{"formula": "Pb6SnSe7", "sg": "R-3m", "xc": "r2SCAN+rVV10", "remark": "doubtful: it includes the strain energy of another functional's geometry", "formation energy [eV/atom]": -0.64}
{"formula": "M'-type O4TaY", "xc": "PET-MAD-S 1.6 (machine-learned potential)", "directionally averaged lattice thermal conductivity κL at 300 K [W/mK]": 6.763, "average κL at 300 K (isotopically pure) [W/mK]": 6.766}
{"formula": "InO6Sr2Ta", "sg": "Fm-3m, cubic", "xc": "r2SCAN shifted to the HSE06 gap", "refractive index in the long-wavelength limit": 1.96, "ε∞": 3.82, "real refractive index (589 nm)": 1.99, "Vd": 40, "threshold energy for direct absorption of 1 per micrometer [eV]": 6.07, "theoretical excess of the optical onset over the energy gap [eV]": 0.11}
{"formula": "TiRu4Ge3", "sg": "I4/mmm", "xc": "LDA", "theoretical band-gap energy [eV]": 0.00}
{"formula": "Co2RhSc6", "sg": "Immm, orthorhombic", "xc": "r2SCAN", "d(log moment)/d(log volume)": 3.97, "bulk modulus −V(∂P/∂V) [GPa]": 86.5}
{"formula": "FeO6PdSr2", "sg": "R-3, rhombohedral", "xc": "r2SCAN+U", "total magnetic moment per atom [μ_B/atom]": 0.10}
{"formula": "Sr2Cu2O5", "sg": "Pbam", "case": "-1% uniaxial strain along [001]", "xc": "r2SCAN+D3(BJ)", "density of states N(E) averaged over approximately EF ± 0.4 eV [states/eV per atom]": 0.400, "E_strain [meV atom⁻¹]": 0.603, "uniaxial stress (tension positive) [GPa]": -1.746}
{"formula": "Cs2Po", "sg": "Fm-3m", "xc": "r2SCAN+rVV10", "constant-volume specific heat (Cv, 298 K) [J/g·K]": 0.157}
{"formula": "MnS2Se2Ti2", "sg": "C2/m, monoclinic", "xc": "r2SCAN", "Pugh ratio (K/G)": 1.55, "longitudinal elastic wave velocity (vl) [km s⁻¹]": 5.09, "transverse sound velocity [km s⁻¹]": 3.00, "mean sound speed [km s⁻¹]": 3.32, "Debye temperature [K]": 368, "minimum lattice contribution to the thermal conductivity [W/mK]": 0.85}
{"formula": "fluorite-type CoSi2", "case": "Bi in dilute solid solution", "xc": "r2SCAN", "remark": "it replaces Si; with a chemical potential of -0.25 eV for the replaced atom", "enthalpy of dissolution of the solute from its elemental form [eV]": 3.19}
{"formula": "TlVPS5", "sg": "C2/m", "xc": "r2SCAN", "distance between the nearest phosphorus and sulfur atoms [Å]": 1.98, "distance between the nearest vanadium and sulfur atoms [Å]": 2.23, "distance between the nearest thallium and sulfur atoms [Å]": 3.19}
{"formula": "F2H4LiSrY", "sg": "I4mm, tetragonal", "xc": "r2SCAN, averaged at 300 K, over all directions", "direction-averaged hole mass [m_0]": 1.36}
{"formula": "Cu3S2Te2V", "sg": "Cmm2, orthorhombic", "case": "electrons in the conduction band", "xc": "r2SCAN+SOC", "remark": "The undoped crystal's own electrons and holes change the coefficient by 10 μV/K or more up to 10¹⁸ per cm³ at 600 K and up to 10²⁰ at 900 K, and the second set's often at heavier doping and lower temperature too. Those values, of which some even have their sign reversed, hang on the gap, and on giving electrons and holes the same relaxation time. r2SCAN usually makes a gap too narrow", "thermopower at 900 K for a doping level of 1e+18 cm⁻³ [uV/K]": 279, "thermopower at 900 K for a doping level of 1e+19 cm⁻³ [uV/K]": -17, "thermopower at 900 K for a doping level of 1e+20 cm⁻³ [uV/K]": -418, "thermopower at 900 K for a doping level of 1e+21 cm⁻³ [uV/K]": -245}
{"formula": "tetragonal MoSi2(001)/orthorhombic PtF4(110)", "xc": "r2SCAN+rVV10", "shortest film–substrate distance [Å]": 1.59, "dipole-induced potential shift at the interface [eV]": -4.06}
{"formula": "Al5GaY6", "sg": "Cmmm, orthorhombic", "xc": "r2SCAN", "Im ε_inter at ħω = 3 eV": 16, "Im ε_inter at ħω = 5 eV": 4.4}
{"formula": "glassy Si0.53B0.33Zr0.14O0.976N0.573", "xc": "r2SCAN+rVV10", "remark": "a learned potential made the glass", "density ρ [g/cm^3]": 2.815, "Young's modulus [GPa]": 93.977, "⟨CN_cation⟩": 3.870, "average bond distance [Å]": 1.703, "per-atom formation energy [eV/atom]": -2.153}